Simulation summary

According to r2SCAN with HSE06 band edges, a native nitrogen interstitial in tetragonal Mg2NF (I41/amd, #141) (defect formation energy minimized over growth conditions) has a defect formation energy of the +3 charge state for E_F at the valence band edge of 1.71 eV, a defect formation energy of the +2 charge state for E_F at the valence band edge of 1.59 eV, a defect formation energy of the +1 charge state for E_F at the valence band edge of 1.96 eV, a defect formation energy of the 0 charge state for E_F at the valence band edge of 3.94 eV and a defect formation energy of the -1 charge state for E_F at the valence band edge of 6.55 eV.
According to r2SCAN with HSE06 band edges, a strontium antisite on the bismuth site in orthorhombic SrBiO2Br (Cmcm, #63) (defect formation energy minimized over growth conditions) (remark: further charges may be stable) has a defect formation energy of the +1 charge state for E_F at the valence band edge of 1.05 eV, a defect formation energy of the 0 charge state for E_F at the valence band edge of 0.93 eV and a defect formation energy of the -1 charge state for E_F at the valence band edge of 2.01 eV.
At the r2SCAN+rVV10 with HSE06 band edges level, a tin substitutional on indium in tetragonal Ba4In2Te2Se5 (P4/mbm, #127) (defect formation energy minimized over growth conditions) shows a defect formation energy of the +1 charge state for E_F at the valence band edge of -0.86 eV, a defect formation energy of the 0 charge state for E_F at the valence band edge of 0.57 eV and a defect formation energy of the -1 charge state for E_F at the valence band edge of 2.25 eV.
According to r2SCAN with HSE06 band edges, a cobalt substitutional on copper in chalcopyrite copper thiogallate (defect formation energy minimized over growth conditions) has a defect formation energy of the +1 charge state for E_F at the valence band edge of -0.79 eV, a defect formation energy of the 0 charge state for E_F at the valence band edge of 0.25 eV and a defect formation energy of the -1 charge state for E_F at the valence band edge of 2.83 eV.